Simulation summary

| Crystal | Space group | Method | Result |
|---|---|---|---|
| PbSi3CGe3 | R3m | GFN1-xTB (tight binding) | unit cell volume (hexagonal axes) 509.3 Å³; number of atoms in the cell 24 |
| InAl₄Sb₄As | Cm | PBEsol+D3(BJ) | unit cell volume 566.4 Å³; number of formula units Z 2 |
| SnH4 | I-43m | SCAN+rVV10 | unit cell volume 156.5 Å³; number of formula units Z 2 |
| Rb₂PbCl₂F₄ | I4/mmm | r²SCAN | unit cell volume (18 atoms) 490.9 Å³; volume per atom 27.27 Å³ |
| SrMg₂Ge | Cmcm | r²SCAN | unit cell volume (Z = 4) 407.2 Å³ |
| Cs₃Rb₃ZnCoO₅ | Cm | r2SCAN+U | unit cell volume (26 atoms) 618.3 Å³ |
| Sr₂H₃NO₆ | P6̄2m | MACE-MPA-0 (machine-learned potential) | unit cell volume (Z = 1) 142.0 Å³ |
| Li₆NBr₂F | Fm3̄m | r2SCAN+D4 | unit cell volume (Z = 4) 546.4 Å³ |
| La5AgSe8 | I-4 | SCAN0 | unit cell volume (Z = 2) 739.8 Å³ |
| Li₂ZnGeS₄ | I4̄2m | r²SCAN | unit cell volume (16 atoms) 314.7 Å³; volume per atom 19.67 Å³ |
| Gd2B | R-3m | PET-OMat-S (machine-learned potential) | unit cell volume (hexagonal axes) 234.6 Å³; number of formula units Z 3 |
| EuNiGe₃ | I4mm | SCAN+rVV10 | unit cell volume 177.4 Å³; number of atoms in the cell 10; volume per atom 17.74 Å³ |
| BPSe4 | I-4 | r2SCAN+rVV10 | unit cell volume 270.5 Å³; number of formula units Z 2; volume per atom 22.54 Å³ |
| VWO₅ | Amm2 | LDA | unit cell volume (Z = 2) 170.3 Å³; volume per atom 12.16 Å³ |
| Ti₂TaS₆ | P3̄1m | r²SCAN | unit cell volume (9 atoms) 182.5 Å³ |
| Y₄SbTe₃ | I4/mmm | r2SCAN+rVV10 | unit cell volume 465.3 Å³; number of atoms in the cell 16; volume per atom 29.08 Å³ |